Calculated properties

Within r2SCAN, the erbium yttrium copper oxide ErY₂CuO₆ (No. 2) is found to have a cell volume V of 127.5 Å³ and a number of atoms in the cell of 10.
Within r2SCAN, RbNa2Cu3P2 (R-3m) is found to have a unit cell volume (hexagonal axes) of 486.7 Å³, a number of atoms in the cell of 24 and a volume per atom of 20.28 Å³.
Within HSE06, CdSiN2 (I-42d) is found to have a unit cell volume of 188.0 Å³ and a number of atoms in the cell of 16.
the cesium yttrium neptunium sulfide Cs₂Y₂NpS₆ (No. 12) was studied in r2SCAN+rVV10, where its cell volume equals 682.7 Å³ and its number of atoms in the cell equals 22.
Within r2SCAN, Cu5Ag2 (C2/m) is found to have a volume of the conventional unit cell of 184.4 Å³ and a number of atoms in the cell of 14.
Hg₂STe (No. 122) was studied in r2SCAN+rVV10, where its cell volume equals 477.6 Å³, its number of atoms in the cell equals 16 and its volume per atom equals 29.85 Å³.
the indium gallium sulfide InGaS₂ (No. 164) was studied in PET-OMAD-S+D3(BJ) (machine-learned potential), where its conventional cell volume equals 358.1 Å³, its number of atoms in the cell equals 16 and its volume per atom equals 22.38 Å³.
Within r2SCAN, intermetallic BaHgPb (No. 186) is found to have a cell volume V of 205.6 Å³ and a number of atoms in the cell of 6.
fcc Ar (Fm-3m) was studied in rVV10 (remark: doubtful: two programs disagree under rVV10), where its unit cell volume equals 138.3 Å³, its number of atoms in the cell equals 4 and its volume per atom equals 34.56 Å³.
Co₄P₄S₃Se (No. 146) was studied in HSE06, where its volume of the conventional unit cell (hexagonal axes, 36 atoms) equals 479.8 Å³.
Within r2SCAN, CdCN₂ (cadmium cyanamide) (No. 119) is found to have a volume of the conventional unit cell of 133.8 Å³, a number of atoms in the cell of 8 and a volume per atom of 16.72 Å³.
the scandium iron aluminum germanide Sc₂FeAl₄Ge₂ (No. 139) was studied in r2SCAN, where its unit cell volume equals 305.0 Å³ and its number of formula units Z equals 2.